Calculated properties

1. La₄Al₁₃ (space group C2/m): DFT (r2SCAN) elastic constant (C46) -8.0 GPa
2. Sc₆C₂Sb₃ (space group I4/mmm): DFT (r2SCAN) elastic constant (C11) 166 GPa, elastic constant (C12) 59.4 GPa, elastic constant (C13) 39.3 GPa, elastic constant (C33) 145 GPa, elastic constant (C44) 38.0 GPa, elastic constant (C66) 70.5 GPa
3. Nb₃Mo₇ (space group C2/m): DFT (r2SCAN) elastic constant (C46) 21.1 GPa
4. MgInMoO4 (space group Imma): r2SCAN+U elastic constant (C44) 63.4 GPa, elastic constant (C55) 69.0 GPa, elastic constant (C66) 47.3 GPa
5. NiGa₂TeO₆ (space group C2/c): r2SCAN+U elastic constant (C11) 203 GPa, elastic constant (C12) 105 GPa, elastic constant (C13) 94.4 GPa, elastic constant (C22) 144 GPa, elastic constant (C23) 61.9 GPa, elastic constant (C33) 237 GPa
6. Ta₂Co₃Si (space group P6₃/mmc): DFT (r2SCAN) elastic constant (C11) 473 GPa, elastic constant (C13) 177 GPa, elastic constant (C33) 478 GPa, elastic constant (C44) 104 GPa
7. Ag₃(PO₄)₂ (space group P2₁/c): DFT (r2SCAN) elastic constant (C11) 108 GPa, elastic constant (C12) 65.7 GPa, elastic constant (C13) 62.0 GPa, elastic constant (C22) 111 GPa, elastic constant (C23) 50.6 GPa, elastic constant (C33) 115 GPa
8. Sr₈SbP₄ (space group C2/m): r2SCAN+rVV10 elastic constant (C55) 7.0 GPa, elastic constant (C66) 8.7 GPa, elastic constant (C15) 1.7 GPa, elastic constant (C35) 1.9 GPa, elastic constant (C46) 1.7 GPa